DFT results

With r²SCAN, we obtain for a neutral Li vacancy in LiO (P42/mnm) (32-atom cell) a M_tot per cell of 1 Bohr magnetons and a largest local magnetic moment (spin contribution) of 0.306 Bohr magnetons.
Calculations on a neutral vacant zirconium site (Va_Zr) in ordered Hf₁.₅Zr₀.₅Mn (P4/mmm) (24-atom supercell) with PBEsol (remark: doubtful) yield a M_tot per cell of 0.400 Bohr magnetons.
With r²SCAN, we obtain for a neutral vacant zinc site (Va_Zn) (site 3 of 7) in ordered Cd₀.₁₂₅Zn₀.₈₇₅O (P3m1) (48-atom supercell) (remark: doubtful) a M_tot per cell of 1.99 Bohr magnetons.
Calculations on substitutional iridium on the copper site (Ir_Cu) (site 1 of 2) in Cu₃Nb₂O₈ (P1̄) (1 in every 6 substituted) with r2SCAN+D3(BJ) (remark: not the ground state) yield a M_tot per cell of 4 Bohr magnetons and a largest local magnetic moment (spin contribution) of 0.658 Bohr magnetons.
With r²SCAN, we obtain for substitutional nitrogen on the sulfur site (N_S) (site 3 of 3) in Ca₆S₅ (C2/m) (1 in every 15 substituted) a M_tot per cell of 1 Bohr magnetons and a largest local magnetic moment (spin contribution) of 0.016 Bohr magnetons.
Calculations on substitutional boron on the germanium site (B_Ge) in alpha-PbO2-type germanium dioxide (1 in every 8 substituted) with WC yield a M_tot per cell of 1 Bohr magnetons and a largest local magnetic moment (spin contribution) of 0.467 Bohr magnetons.
Calculations on a neutral vacant chlorine site (Va_Cl) (2-fold site) in osmium tetrachloride (Cmmm) (30-atom supercell) with r2SCAN-L yield a M_tot per cell of 1 Bohr magnetons and a largest local magnetic moment (spin contribution) of 2.002 Bohr magnetons.
Calculations on substitutional antimony on the zirconium site (Sb_Zr) in pyrochlore-type lanthanum zirconate (1 in every 8 substituted) with r²SCAN yield a M_tot per cell of 1 Bohr magnetons and a largest local magnetic moment (spin contribution) of 0.207 Bohr magnetons.
Calculations on Na substituting for Ti in ilmenite-type ZnTiO3 (R-3) (1 in 8) with PBEsol+SOC yield a M_tot per cell of 2.999 Bohr magnetons, a largest local magnetic moment (spin contribution) of 0.367 Bohr magnetons and a largest orbital moment magnitude on any atom of 0.003 Bohr magnetons.
Calculations on substitutional manganese on the copper site (Mn_Cu) in Ag₃CuCl₄ (I4̄2m) (1 in every 4 substituted) with PBEsol+SOC (remark: doubtful: the moment doesn't fit the electron count, so bands are partly filled on this k-mesh) yield a M_tot per cell of 4.813 Bohr magnetons, a largest local magnetic moment (spin contribution) of 4.219 Bohr magnetons and a largest orbital moment magnitude on any atom of 0.004 Bohr magnetons.
With LDA, we obtain for a neutral I vacancy (site 1 of 4) in I (C2) (24-atom cell) a M_tot per cell of 0.960 Bohr magnetons and a largest local magnetic moment (spin contribution) of 0.191 Bohr magnetons.
Calculations on Na substituting for Si in α-quartz SiO2 (P3221) (16.7% Na) with PBEsol+D3(BJ) (remark: doubtful: the cell's symmetry or starting geometry may have kept it from a lower structure) yield a M_tot per cell of 3 Bohr magnetons and a largest local magnetic moment (spin contribution) of 0.556 Bohr magnetons.